PBEsol run on tetragonal CrMo2Au12 in I4/m, #87 finished: unit-cell volume = 496.8 Å³, number of atoms in the cell = 30, volume per atom = 16.56 Å³
r2SCAN+rVV10 run on orthorhombic La2NiIrC4 in Pmm2, #25 finished: unit-cell volume (Z = 1) = 115.0 Å³, volume per atom = 14.38 Å³
SevenNet-0+D3(BJ) (machine-learned potential) run on trigonal YInAlN3 in P3m1, #156 finished: unit-cell volume = 70.97 Å³, number of formula units Z = 1, volume per atom = 11.83 Å³
PBE run on rhombohedral ordered Si0.5Ge0.5 in R-3m, #166 finished: unit-cell volume (hexagonal axes) = 265.6 Å³, number of atoms in the cell = 12